[PBEsol, for the best-conducting or the mean polarisation] tetragonal LiMgIn2 [I4/mmm, tetragonal], wavelength: 300, thickness: 10: lowest plasmon excitation energy (polarization-averaged or polarized along the best-conducting direction) = 11.12 eV
[r2SCAN, for the best-conducting or the mean polarisation] Mg2Pt2SnSb [R3m]: lowest plasmon excitation energy (polarization-averaged or polarized along the best-conducting direction) = 2.54 eV
[r2SCAN, for the best-conducting or the mean polarisation] rhombohedral Li5ZnAlSn [R3m, rhombohedral]: lowest plasmon excitation energy (polarization-averaged or polarized along the best-conducting direction) = 1.96 eV
[r2SCAN, for the best-conducting or the mean polarisation] tetragonal CaHgPb2 [P4/mmm, tetragonal]: lowest plasmon excitation energy (polarization-averaged or polarized along the best-conducting direction) = 12.07 eV
[PBEsol, for the best-conducting or the mean polarisation] tetragonal SrZn2Sn2 [I4/mmm, tetragonal], wavelength: 800, thickness: 10: lowest plasmon excitation energy (polarization-averaged or polarized along the best-conducting direction) = 12.04 eV
[r2SCAN, for the best-conducting or the mean polarisation] orthorhombic lutetium tritelluride [Cmcm, orthorhombic], wavelength: 633, thickness: 10: lowest plasmon excitation energy (polarization-averaged or polarized along the best-conducting direction) = 17.40 eV
[r2SCAN, for the best-conducting or the mean polarisation] tetragonal SrCa3Pt [I4mm, tetragonal] (remark: above a zero of ε1 at 0.29 eV that is too damped to count): lowest plasmon excitation energy (polarization-averaged or polarized along the best-conducting direction) = 7.22 eV
[PBEsol, for the best-conducting or the mean polarisation] cubic LuScPd2 [Fm-3m, cubic], wavelength: 633, thickness: 10: lowest plasmon excitation energy (polarization-averaged or polarized along the best-conducting direction) = 11.41 eV
[r2SCAN, for the best-conducting or the mean polarisation] Li5Sn [P6/mmm] (remark: above a zero of ε1 at 1.81 eV that is too damped to count): lowest plasmon excitation energy (polarization-averaged or polarized along the best-conducting direction) = 10.92 eV
[r2SCAN, for the best-conducting or the mean polarisation] ZrRu2Be [Fm-3m], wavelength: 633, thickness: 10: lowest plasmon excitation energy (polarization-averaged or polarized along the best-conducting direction) = 15.92 eV
[r2SCAN+rVV10, for the best-conducting or the mean polarisation] Ti2CdC MAX phase: lowest plasmon excitation energy (polarization-averaged or polarized along the best-conducting direction) = 12.53 eV
[r2SCAN, for the best-conducting or the mean polarisation] orthorhombic Ni3Zn5 [Cmmm, orthorhombic]: lowest plasmon excitation energy (polarization-averaged or polarized along the best-conducting direction) = 13.96 eV
[r2SCAN, for the best-conducting or the mean polarisation] BaCdIn3 [I-4m2] (remark: above a zero of ε1 at 1.15 eV that is too damped to count): lowest plasmon excitation energy (polarization-averaged or polarized along the best-conducting direction) = 10.18 eV
[r2SCAN+rVV10, for the best-conducting or the mean polarisation] trigonal Li2Mg4Hf9N14 [P-3m1, trigonal]: lowest plasmon excitation energy (polarization-averaged or polarized along the best-conducting direction) = 1.91 eV
[r2SCAN, for the best-conducting or the mean polarisation] Y2CdH2 [I4/mmm], wavelength: 633, thickness: 10: lowest plasmon excitation energy (polarization-averaged or polarized along the best-conducting direction) = 1.41 eV
[r2SCAN, for the best-conducting or the mean polarisation] orthorhombic Lu2NiSn6 [Cmmm, orthorhombic]: lowest plasmon excitation energy (polarization-averaged or polarized along the best-conducting direction) = 14.38 eV
[PBEsol, for the best-conducting or the mean polarisation] CaPdP [P-6m2], wavelength: 800, thickness: 10: lowest plasmon excitation energy (polarization-averaged or polarized along the best-conducting direction) = 3.54 eV, photon energy at which the imaginary part of the interband dielectric function reaches 1 (highest-conductivity polarization or polarization average) = 0.61 eV
[r2SCAN, for the best-conducting or the mean polarisation] orthorhombic SrIn4P [Cmcm, orthorhombic]: lowest plasmon excitation energy (polarization-averaged or polarized along the best-conducting direction) = 11.83 eV
[r2SCAN, for the best-conducting or the mean polarisation] hexagonal Mg6AuGa2 [P-62m, hexagonal]: lowest plasmon excitation energy (polarization-averaged or polarized along the best-conducting direction) = 11.35 eV